Computed values

Q: What does r2SCAN give for AlCu4Ti in Cmmm, No. 65?
A: The conventional cell volume is 151.8 Å³ and the number of formula units Z is 2.

Task: estimate the PET-OMat-S (machine-learned potential) result for CsCoS2 in Immm (remark: doubtful: it relaxed to a cell whose proportions differ from the given one's by over 8%).
Answer: conventional cell volume 460.8 Å³ and number of atoms in the cell 16

Q: What does PBEsol give for elpasolite AlLiK2H6?
A: The conventional cell volume (40 atoms) is 458.6 Å³.

Task: estimate the PBEsol result for Zn5CdS3Se3 in Cm, No. 8.
Answer: conventional cell volume (Z = 2) 520.6 Å³ and volume per atom 21.69 Å³